r²SCAN+rVV10 gives Cs3Nb2Br9 (space group P63/mmc) a total magnetic moment per formula unit of 0.00 μB. r²SCAN predicts that dolerophanite (Cu2O(SO4)) has a total moment μ_tot of 0.00 μB per formula unit. HSE gives MnPt3O6 (space group Cmmm) (remark: not the ground state) a total spin moment of 5.0 μB/formula unit. r²SCAN predicts that Ac3Cu2RhO9 (space group C2/m) has a magnetic moment per formula unit of 0.00 μB. HSE predicts that Ge3SiO8 (space group P3221) has a magnetic moment of 0.00 μB per formula unit. r²SCAN+U predicts that BaCuSi2O6 (space group I4/mmm) has a net moment per formula unit of 0.00 μB. r²SCAN+rVV10 predicts that LiBO2 (space group P2/c) has a total magnetic moment per formula unit of 0.00 μB. GGA-PBEsol gives Cu2CrO2 (space group P-3m1) (remark: not the ground state) a magnetic moment of 2.66 μB per formula unit. LDA gives Ba2MoZnN (space group P4/mmm) (remark: doubtful: the run may have ended in a false, metastable or unconverged electronic or spin state) a net magnetic moment of 0.43 μB/formula unit. r²SCAN+rVV10 gives LiGaGeSi4As2 (space group P3m1) a total magnetic moment of 0.00 μB/formula unit. r²SCAN gives La27Ir17Zn (space group P1) (remark: the magnetic order is undecided) a magnetic moment of 1.68 μB/formula unit. r²SCAN predicts that NaCu3Ti4O12 (space group P-1) (remark: the magnetic order is undecided) has a total magnetic moment of 4.0 μB per formula unit. GGA-PBE predicts that rutile FeF2 (space group P42/mnm) (remark: not the ground state) has a net moment of 4.00 μB/formula unit. r²SCAN+U predicts that Li2CrV(PO4)2(OH)2 (space group P-1) has a net magnetic moment per f.u. of 5.00 Bohr magnetons. r²SCAN predicts that Fe9Zn (space group P4/mmm) has a total magnetic moment of 23.73 μB per formula unit. r²SCAN+U predicts that Cu3CoO6 (space group Cmmm) has a total spin moment of 1.21 μB per formula unit. GGA-PBE predicts that Ba2MnFeO6 (space group P4/mmm) has a total moment μ_tot of 6.95 μB per formula unit. r²SCAN gives Sr2WO4S (space group P-1) a total spin moment of 0.00 μB per formula unit. r²SCAN+rVV10 gives CsRhUSe3 (space group Cmcm) a net magnetic moment per f.u. of 0.00 Bohr magnetons. r²SCAN+D4 gives ScSiTe3 (space group R-3) a net moment per formula unit of 0.00 μB. r²SCAN predicts that ThOCl (space group P4/nmm) (remark: the magnetic order is undecided) has a total moment μ_tot of 0.16 μB per formula unit. r²SCANh predicts that cubic PbZrO3 has a total spin moment of 0.00 μB per formula unit. r²SCAN+rVV10 predicts that HfBr2F (space group C2/m) has a total magnetic moment per formula unit of 0.00 μB. GGA-PBE predicts that La3Mn2I (space group P-62m) has a net magnetic moment per f.u. of 5.17 Bohr magnetons.